SnGe₂SeTe₂ in Cm by PET-OMAD-S (machine-learned potential) → cell volume V 314.9 Å³, number of formula units Z 2
ordered NaIn₀.₅Al₀.₅Se₀.₅S₁.₅ in P1 by r2SCAN → cell volume V (8 atoms) 202.5 Å³
ZrCuSiAs in P4/nmm by PBEsol → cell volume V (Z = 2) 126.0 Å³
Ti₃MoRu₂ in P3̄m1 by MACE-MPA-0 (machine-learned potential) → cell volume V 178.0 Å³, number of atoms in the cell 12
SbB₃N₄ in Pmm2 by rev-vdW-DF2 → cell volume V 106.7 Å³, number of formula units Z 1
Sc2S3 in P-3m1 by r2SCAN+rVV10 → cell volume V 107.8 Å³, number of atoms in the cell 5
ordered Ba₂Zn₀.₂₅Cd₀.₇₅ in C2/m by PET-MAD-S 1.6 (machine-learned potential) → cell volume V (24 atoms) 1095 Å³, volume per atom 45.61 Å³
Eu2ZnGe2OS6 in P-421m by LDA → cell volume V 499.4 Å³, number of formula units Z 2, volume per atom 20.81 Å³